Computed values

Li3GdP2 in P-3m1; r2SCAN; lattice vibrational entropy at 50 K: 9.0 J/(mol K); lattice vibrational entropy at 100 K: 35.4 J/(mol K); lattice vibrational entropy at 200 K: 94.2 J/(mol K); lattice vibrational entropy at 298 K: 141.6 J/(mol K); lattice vibrational entropy at 600 K: 237.6 J/(mol K); lattice vibrational entropy at 1000 K: 312.0 J/(mol K)